CsRbTl2Br8 (I-4); hybrid DFT (HSE06); calculated bandgap 3.0 eV
Ti₂OF₅ (P3₂21, no. 154); hybrid DFT (HSE06); calculated bandgap 1.3 eV
pyrite-type RhSe₂; hybrid DFT (HSE06); calculated bandgap 0.0 eV [measured: RhSe2 (phase not stated): optical gap = 0.6 eV (298 K)]
Ba₅Mn₃O₁₂F (P6₃/m, no. 176); r2SCAN+U; calculated bandgap 2.2 eV
Cs4Na2PAs (P-6m2); hybrid DFT (HSE06); calculated bandgap 0.9 eV
(001) Zr₂Pd₂Au surface (Cmcm, no. 63), d_slab = 9.7 Å; hybrid DFT (HSE06); calculated bandgap 0.0 eV
LiCuNpTe₃ (Pmma, no. 51); hybrid DFT (HSE06); calculated bandgap 0.6 eV
MgPtCuTl (F-43m, no. 216); hybrid DFT (HSE06); calculated bandgap 0.0 eV